Within r²SCAN+rVV10, In2GeSe in I-42d is found to have an average linear thermal expansion coefficient at 300 K of 6.8 10⁻⁶/K, a mean αL (300–1000 K) of 7.2 10⁻⁶/K, an αL (full QHA, 300 K) of 7.1 10⁻⁶/K, an average Gruneisen parameter at 300 K of 0.75, a thermal pressure slope αV·KT at 300 K of 1.0 MPa/K and a zero-point lattice expansion ΔV/V of 0.33 % of volume. Within r²SCAN, Ra3Ga2Ge4O14 in P321 is found to have an E_above_hull of 31 meV per atom, a cohesion energy of 5.11 eV per atom, a ρ_calc of 6.61 g/cm3 and an energy of formation including the spin-orbit interaction of -2.267 eV per atom. Within r²SCAN, TmFe4Si2 in Pnnm (no spin) is found to have a ρ_calc of 8.38 g/cm3 and a density of states at the Fermi level of 1.446 per eV per atom. Pt substituting for Cu in TiNiCuZn in F-43m (1 in 8) was studied in HSE, where its DOS near EF (about ±0.4 eV) equals 0.500 states/eV per atom.